Simulation summary

Formula, Space group, Method, Remark, Result
rhombohedral BiScTe₃, R3m, HSE06, -, "theoretical smallest direct band-gap energy Eg,dir 1.44 eV; bandgap calculated with spin–orbit coupling (SOC) 0.00 eV"
TaFeGe, Pnma, r2SCAN, -, minimum iron–germanium bond distance d_min 2.42 angstrom; minimum tantalum–germanium bond distance d_min 2.64 angstrom
tetragonal YNiSi₃, I4mm, r2SCAN, -, DOS at the Fermi level 0.25 per eV per atom
orthorhombic Co₈BeAl₅, Cmmm, r2SCAN, the magnetic order is undecided, max. atomic moment 1.70 μB; magnetization 0.00 T; modulus of the electron spin polarization P(EF) 0.00 %; E(lowest non-FM order) − E(FM) -3.6 meV per magnetic atom